First-principles data

Calculations on amorphous Ge11Te71Se18 with r2SCAN+rVV10 (remark: a learned potential made the glass; this method failed its lab check; its conductivities tend to be low) yield a κ_AF at 100 K of 0.121 W/(m K), a κ_AF at 150 K of 0.125 W/(m K), a κ_AF at 200 K of 0.127 W/(m K), a κ_AF at 250 K of 0.127 W/(m K), a κ_AF at 400 K of 0.128 W/(m K) and a κ_AF at 500 K of 0.128 W/(m K). Calculations on amorphous C62Si38 (2.324 g/cm3) with r2SCAN+rVV10 (remark: a learned potential made the glass; this method failed its lab check; its conductivities tend to be low) yield a κ_AF at 100 K of 0.435 W/(m K), a κ_AF at 150 K of 0.678 W/(m K), a κ_AF at 200 K of 0.850 W/(m K), a κ_AF at 250 K of 0.967 W/(m K), a κ_AF at 400 K of 1.15 W/(m K) and a κ_AF at 500 K of 1.21 W/(m K). Calculations on amorphous Ta58Bi19Ti16Ba7 oxide with r2SCAN+rVV10 (remark: a learned potential made the glass; this method failed its lab check; its conductivities tend to be low) yield a κ_AF at 100 K of 0.329 W/(m K), a κ_AF at 150 K of 0.447 W/(m K), a κ_AF at 200 K of 0.535 W/(m K), a κ_AF at 250 K of 0.599 W/(m K), a κ_AF at 400 K of 0.707 W/(m K) and a κ_AF at 500 K of 0.742 W/(m K). With r2SCAN+rVV10, we obtain for amorphous 77ZrO2–23TiO2 (mol%) (remark: a learned potential made the glass; this method failed its lab check; its conductivities tend to be low) a κ_AF at 600 K of 1.29 W/(m K). With r2SCAN+rVV10, we obtain for amorphous Si37Ge23Te40 (remark: a learned potential made the glass; this method failed its lab check; its conductivities tend to be low) a κ_AF at 100 K of 0.137 W/(m K), a κ_AF at 150 K of 0.148 W/(m K), a κ_AF at 200 K of 0.154 W/(m K), a κ_AF at 250 K of 0.156 W/(m K), a κ_AF at 400 K of 0.160 W/(m K) and a κ_AF at 500 K of 0.161 W/(m K). With r2SCAN+rVV10, we obtain for amorphous Si0.65La0.35O0.482N0.895 (remark: a learned potential made the glass; this method failed its lab check; its conductivities tend to be low) a κ_AF at 600 K of 0.879 W/(m K). With r2SCAN+rVV10, we obtain for amorphous 34.2Ga2O3–38.9SiO2–26.8WO3 (mol%) (remark: a learned potential made the glass; this method failed its lab check; its conductivities tend to be low) a κ_AF at 600 K of 0.598 W/(m K). Calculations on amorphous Sb41Te31Se28 with r2SCAN+rVV10 (remark: a learned potential made the glass; this method failed its lab check; its conductivities tend to be low) yield a κ_AF at 600 K of 0.178 W/(m K).